DFT results

1. PtNi2F8 (space group C2/m): r2SCAN+U shifted to the HSE06 gap onset of direct absorption at 1 per μm 4.32 eV, computed onset above band gap 0.14 eV, onset of direct absorption at 10 per μm 5.15 eV, direct absorption at 589 nm 0.00 per μm, efficiency of an ideal solar cell 0.5 μm thick by direct absorption 0.0 %
2. C24H20N2O10 (space group P1): r2SCAN+rVV10 shifted to the HSE06 gap onset of direct absorption at 1 per μm 3.39 eV, computed onset above band gap 0.12 eV, onset of direct absorption at 10 per μm 3.94 eV, direct absorption at 589 nm 0.00 per μm, efficiency of an ideal solar cell 0.5 μm thick by direct absorption 2.0 %
3. CuNaF4 (space group Cmc21): r2SCAN shifted to the HSE06 gap onset of direct absorption at 1 per μm 3.63 eV, computed onset above band gap 0.01 eV, onset of direct absorption at 10 per μm 3.91 eV, direct absorption at 589 nm 0.00 per μm, efficiency of an ideal solar cell 0.5 μm thick by direct absorption 0.8 %
4. C6H16Br6N4O4Re (space group P-1): r2SCAN+rVV10 shifted to the HSE06 gap onset of direct absorption at 1 per μm 3.33 eV, computed onset above band gap 0.44 eV, onset of direct absorption at 10 per μm 3.93 eV, direct absorption at 589 nm 0.00 per μm, efficiency of an ideal solar cell 0.5 μm thick by direct absorption 1.5 %
5. Cs2LiF3 (space group C2/m): r2SCAN shifted to the HSE06 gap onset of direct absorption at 1 per μm 8.20 eV, computed onset above band gap 0.18 eV, onset of direct absorption at 10 per μm 8.83 eV, direct absorption at 589 nm 0.00 per μm, efficiency of an ideal solar cell 0.5 μm thick by direct absorption 0.0 %
6. C7H5CuN3O2 (space group Pnma): r2SCAN+rVV10 shifted to the HSE06 gap onset of direct absorption at 1 per μm 3.64 eV, computed onset above band gap 0.27 eV, onset of direct absorption at 10 per μm 4.69 eV, direct absorption at 589 nm 0.00 per μm, efficiency of an ideal solar cell 0.5 μm thick by direct absorption 0.7 %
7. NH5FeP3O10 (space group C2/c): r2SCAN+U shifted to the HSE06 gap onset of direct absorption at 1 per μm 4.23 eV, computed onset above band gap 0.05 eV, onset of direct absorption at 10 per μm 4.41 eV, direct absorption at 589 nm 0.00 per μm, efficiency of an ideal solar cell 0.5 μm thick by direct absorption 0.0 %
8. C12H8FN3 (space group P-1): r2SCAN+rVV10 shifted to the HSE06 gap onset of direct absorption at 1 per μm 3.26 eV, computed onset above band gap 0.03 eV, onset of direct absorption at 10 per μm 3.50 eV, direct absorption at 589 nm 0.00 per μm, efficiency of an ideal solar cell 0.5 μm thick by direct absorption 2.4 %
9. CsCrUO6(OH)·H2O (space group P21/c): r2SCAN shifted to the HSE06 gap onset of direct absorption at 1 per μm 3.90 eV, computed onset above band gap 0.01 eV, onset of direct absorption at 10 per μm 4.15 eV, direct absorption at 589 nm 0.00 per μm, efficiency of an ideal solar cell 0.5 μm thick by direct absorption 0.1 %
10. GeSF2 (space group Pnna): r2SCAN+rVV10 shifted to the HSE06 gap onset of direct absorption at 1 per μm 4.57 eV, computed onset above band gap 0.26 eV, onset of direct absorption at 10 per μm 5.01 eV, direct absorption at 589 nm 0.00 per μm, efficiency of an ideal solar cell 0.5 μm thick by direct absorption 0.0 %
11. Ag2S2O7 (space group C2/m): r2SCAN shifted to the HSE06 gap onset of direct absorption at 1 per μm 5.19 eV, computed onset above band gap 1.12 eV, onset of direct absorption at 10 per μm 6.35 eV, direct absorption at 589 nm 0.00 per μm, efficiency of an ideal solar cell 0.5 μm thick by direct absorption 0.0 %
12. FeLiCs2H6 (space group P-3m1): r2SCAN shifted to the HSE06 gap onset of direct absorption at 1 per μm 4.27 eV, computed onset above band gap 0.81 eV, onset of direct absorption at 10 per μm 6.41 eV, direct absorption at 589 nm 0.00 per μm, efficiency of an ideal solar cell 0.5 μm thick by direct absorption 0.1 %
13. RhScNd2O6 (space group P21/c): r2SCAN shifted to the HSE06 gap (remark: 4f levels left out) onset of direct absorption at 1 per μm 3.83 eV, computed onset above band gap 0.22 eV, onset of direct absorption at 10 per μm 4.35 eV, direct absorption at 589 nm 0.00 per μm, efficiency of an ideal solar cell 0.5 μm thick by direct absorption 0.2 %
14. SrTlRbCl6 (space group P-31c): r2SCAN+rVV10 shifted to the HSE06 gap onset of direct absorption at 1 per μm 3.96 eV, computed onset above band gap 0.05 eV, onset of direct absorption at 10 per μm 4.22 eV, direct absorption at 589 nm 0.00 per μm, efficiency of an ideal solar cell 0.5 μm thick by direct absorption 0.0 %
15. K3DyV2O8 (space group P-3m1): r2SCAN shifted to the HSE06 gap (remark: 4f levels left out) onset of direct absorption at 1 per μm 5.10 eV, computed onset above band gap 0.12 eV, onset of direct absorption at 10 per μm 5.39 eV, direct absorption at 589 nm 0.00 per μm, efficiency of an ideal solar cell 0.5 μm thick by direct absorption 0.0 %
16. KSnBr2F (space group P21/m): r2SCAN+rVV10 shifted to the HSE06 gap onset of direct absorption at 1 per μm 3.87 eV, computed onset above band gap 0.19 eV, onset of direct absorption at 10 per μm 4.24 eV, direct absorption at 589 nm 0.00 per μm, efficiency of an ideal solar cell 0.5 μm thick by direct absorption 0.1 %